Computed values

Crystal & Symmetry & Case & Method & Remark & Result \\
\hline
ZnGaAl & C2/m & - & r²SCAN & - & width of the photon-energy range with hyperbolic dispersion 0.00 eV; average interband contribution to Im(ε) in the 800–2500 nm range 62 \\
Ag₅Sn₂ & P-1 & - & r²SCAN & - & a 5.128 Å; b 5.139 Å; c-axis length 5.432 Å; theoretical density 9.488 g/cc; mean distance to the closest neighbouring atom 2.908 Å; shortest Ag nearest-neighbour distance 2.868 Å \\
CaTi2O4 & Pnma & - & r2SCAN+U shifted to the HSE06 gap & - & calculated absorption onset energy minus bandgap 0.20 eV; optical absorption edge at 10 μm⁻¹ (direct transitions only) 4.26 eV; direct-transition absorption coefficient α(589 nm) 0.00 per μm; maximum theoretical PV efficiency for a 0.5-micrometer-thick absorber (direct absorption only) 13.9 % \\
Gd₂TeO₆ & P2₁2₁2₁ & - & r²SCAN & - & abs(m_spin) on Gd (SOC) 6.83 μB \\
Sc₂SeO & R-3m & - & r²SCAN & - & min. optical phonon freq. at Γ (imag. as negative) 186.7 1/cm \\
BaSrTl₄Se₄ & P2/m & - & HSE06 & doubtful: it includes the strain energy of another functional's geometry & E_f -1.15 eV/atom \\
ScPtGe & Pnma & - & PBEsol + spin-orbit coupling & - & total e–ph coupling constant 0.44; relative contribution of the three lowest phonon branches to λ 22 %; critical temperature for superconductivity 0.42 K; anisotropic superconducting transition temperature 0.44 K; McMillan Tc 0.50 K; Tc (Allen-Dynes) 0.51 K \\
FePd₂Pt₅ & I4/mmm & - & r²SCAN & - & net spin moment 0.74 Bohr magnetons per atom \\
V₆MnIn & Pm-3 & - & r²SCAN & - & NN V–V separation 2.28 Å; dNN(V–Mn) 2.67 Å; dNN(V–In) 2.73 Å \\
AgAu₆In & Amm2 & - & r²SCAN & - & real permittivity ε′ at 633 nm -13; optical dielectric constant (imaginary part, 633 nm) 7.6 \\
PrCrO4 & I41/amd & - & r2SCAN+U & 4f levels left out & energy above the ground-state hull 1 meV/atom; theoretical density 4.86 g/cc; total moment (4f moments not included) 0.00 μB per formula unit \\
C₁₀H₁₆Cu₃N₁₀Zn & P-1 & - & r2SCAN+rVV10 & - & dNN(N–H) 1.02 Å; dNN(C–H) 1.09 Å; dNN(C–N) 1.17 Å; dNN(Cu–C) 1.88 Å; dNN(Zn–N) 1.94 Å; dNN(Cu–N) 2.00 Å \\
CsRbSn2O3 & R-3m & -0.8% biaxial strain in the (10-10) plane & HISS & without LO-TO splitting & highest Γ-point phonon frequency 734 1/cm \\
Ti₁₀GaSb₆ & P-31m & - & r²SCAN & - & unscreened plasma energy of the conduction electrons 2.08 eV; smallest eigenvalue of the unscreened plasma frequency tensor 1.68 eV; lowest plasmon excitation energy 17.77 eV; αs (opaque sample) 46 %; daylight transmission at 10 nm thickness 30 %; width of the photon-energy range with hyperbolic dispersion 0.00 eV \\
Mg4Sc3Si8O24 & P2 & - & HSE06 & - & calculated band gap in one spin channel 6.76 eV \\
cubic LaNi₂ (110) on a cubic InAs (110) substrate & - & - & r2SCAN+rVV10 & this method failed a lab check: work of separation & W_sep 2.07 J/m^2 \\
Sr₃Ag₂In & P4/mmm & - & r²SCAN & - & average volume per atom 30.8 Å3/atom \\
ZrVBr₆ & P-31m & - & HSE06 & - & maximum absolute local magnetic moment on V (atomic-sphere integration) 2.48 μB \\
SrCaPbSnO₆ & Pc & - & GGA-PBEsol & - & total (electronic + ionic) dielectric constant 20.3 \\
YSeF (yttrium fluoroselenide) & C2/m & - & GGA-PBEsol & - & conduction-band effective mass 0.65 mₑ \\
Sc₄Sb₃As & Cmmm & - & r²SCAN & - & average volume per atom 24.2 Å3/atom \\
Mo3Ag2Si5 & Pmmn & - & r²SCAN & - & E_f -0.30 eV/atom \\
Al₅P₃AsSb & R3m & - & GGA-PBEsol & - & E_f -0.41 eV/atom \\
InPS & C2/m & - & LDA & - & calculated band gap 0.66 eV \\